Simulation summary

Task: estimate the r²SCAN result for CsHgZn3As3 in Pmm2.
Answer: volume of the unit cell (Z = 1) 197.5 Å³ and volume per atom 24.69 Å³

Q: What does GGA-PBEsol give for MoLi$_{3}$O$_{3}$F$_{3}$ in R3, no. 146?
A: The unit cell volume (hexagonal axes) is 306.3 Å³, the number of atoms in the cell is 30 and the volume per atom is 10.21 Å³.

Q: What does r²SCAN give for Ti2CuAl in Pmmm?
A: The unit-cell volume is 60.14 Å³ and the number of atoms in the cell is 4.

Task: estimate the r2SCAN+rVV10 result for PrSb3S6 in P21/m.
Answer: unit cell volume (20 atoms) 506.0 Å³